Crystal, Symmetry, Functional, Result
CaRhTeO6, P-31c, DFT-r2SCAN, electron occupation of the 4d subshell per rhodium atom 6.9; barycentre of the filled part of the Rh 4d band referenced to the valence band edge Ev -3.20 eV; electron occupation of the 5s subshell per tellurium atom 0.7; barycentre of the filled part of the Te 5s band referenced to the valence band edge Ev -10.10 eV; electron occupation of the 5p subshell per tellurium atom 1.2; barycentre of the filled part of the Te 5p band referenced to the valence band edge Ev -6.24 eV
RbGeCl3, P21/m, r2SCAN+rVV10, electron occupation of the 4p subshell per rubidium atom 6.0; barycentre of the filled part of the Rb 4p band referenced to the valence band edge Ev -9.16 eV; electron occupation of the 4s subshell per germanium atom 1.8; barycentre of the filled part of the Ge 4s band referenced to the valence band edge Ev -5.29 eV; electron occupation of the 4p subshell per germanium atom 1.8; electron occupation of the 3p subshell per chlorine atom 5.5
Sr3SeS2, Immm, r2SCAN+rVV10, electron occupation of the 4p subshell per selenium atom 5.5; barycentre of the filled part of the Se 4p band referenced to the valence band edge Ev -1.06 eV; electron occupation of the 3p subshell per sulfur atom 5.5; barycentre of the filled part of the S 3p band referenced to the valence band edge Ev -1.24 eV
Cu3(TeO3)2Cl2, C2/m, r2SCAN+U+rVV10, electron occupation of the 3p subshell per chlorine atom 5.6; barycentre of the filled part of the Cl 3p band referenced to the valence band edge Ev -1.81 eV; electron occupation of the 2p subshell per oxygen atom 5.1; barycentre of the filled part of the O 2p band referenced to the valence band edge Ev -3.16 eV
Zn11InGa, C2/m, DFT-r2SCAN, electron occupation of the 3d subshell per zinc atom 10; Zn 3d-band center vs. EF (occupied states) -7.91 eV; electron occupation of the 5s subshell per indium atom 1.7; In 5s-band center vs. EF (occupied states) -4.99 eV; electron occupation of the 5p subshell per indium atom 2.7; In 5p-band center vs. EF (occupied states) -3.73 eV
Ba2Sr2Cu3CoO12, Pm, DFT-r2SCAN, electron occupation of the 5p subshell per barium atom 5.9; Ba 5p-band center vs. EF (occupied states) -9.78 eV; electron occupation of the 3d subshell per copper atom 9.0; Cu 3d-band center vs. EF (occupied states) -3.26 eV; electron occupation of the 3d subshell per cobalt atom 6.8; Co 3d-band center vs. EF (occupied states) -4.50 eV
Sc3Pd12Sb, P4/mmm, DFT-r2SCAN, electron occupation of the 5p subshell per antimony atom 3.0; Sb 5p-band center vs. EF (occupied states) -4.96 eV
BiInBr6, C2, r2SCAN+rVV10, electron occupation of the 6s subshell per bismuth atom 2.0; barycentre of the filled part of the Bi 6s band referenced to the valence band edge Ev -9.22 eV; electron occupation of the 6p subshell per bismuth atom 2.0; electron occupation of the 5s subshell per indium atom 0.9; barycentre of the filled part of the In 5s band referenced to the valence band edge Ev -5.78 eV; electron occupation of the 5p subshell per indium atom 1.5
ScZrPd2Sn2, R3m, DFT-r2SCAN, electron occupation of the 3d subshell per scandium atom 1.7; Sc 3d-band center vs. EF (occupied states) -1.65 eV; electron occupation of the 4d subshell per zirconium atom 2.9; Zr 4d-band center vs. EF (occupied states) -1.87 eV; electron occupation of the 4d subshell per palladium atom 9.2; Pd 4d-band center vs. EF (occupied states) -3.49 eV
Np2O5Cl4, P-1, r2SCAN+rVV10, electron occupation of the 3p subshell per chlorine atom 5.2; barycentre of the filled part of the Cl 3p band referenced to the valence band edge Ev -1.33 eV
Sc2TiTaN4, P2/m, DFT-r2SCAN, electron occupation of the 2p subshell per nitrogen atom 4.2; N 2p-band center vs. EF (occupied states) -5.26 eV
NaPF6·H2O, Pnna, DFT-r2SCAN, electron occupation of the 1s subshell per hydrogen atom 0.3; barycentre of the filled part of the H 1s band referenced to the valence band edge Ev -5.36 eV; electron occupation of the 3p subshell per phosphorus atom 0.8; barycentre of the filled part of the P 3p band referenced to the valence band edge Ev -6.20 eV; electron occupation of the 2p subshell per oxygen atom 5.0; barycentre of the filled part of the O 2p band referenced to the valence band edge Ev -2.18 eV
PdPt6Cu, P4/mmm, DFT-r2SCAN, electron occupation of the 4d subshell per palladium atom 9.3; Pd 4d-band center vs. EF (occupied states) -2.76 eV; electron occupation of the 5d subshell per platinum atom 8.9; Pt 5d-band center vs. EF (occupied states) -3.37 eV; electron occupation of the 3d subshell per copper atom 9.7; Cu 3d-band center vs. EF (occupied states) -2.20 eV
Ni12ZnGa3, P4/mmm, DFT-r2SCAN, electron occupation of the 3d subshell per nickel atom 8.9; Ni 3d-band center vs. EF (occupied states) -1.94 eV; electron occupation of the 3d subshell per zinc atom 10; Zn 3d-band center vs. EF (occupied states) -7.22 eV; electron occupation of the 4s subshell per gallium atom 1.3; Ga 4s-band center vs. EF (occupied states) -7.50 eV
Bi11O16(PO4), P1, DFT-r2SCAN, electron occupation of the 2p subshell per oxygen atom 5.0; barycentre of the filled part of the O 2p band referenced to the valence band edge Ev -2.40 eV
KCuP3O9, P1, r2SCAN+U, electron occupation of the 2p subshell per oxygen atom 5.0; barycentre of the filled part of the O 2p band referenced to the valence band edge Ev -3.46 eV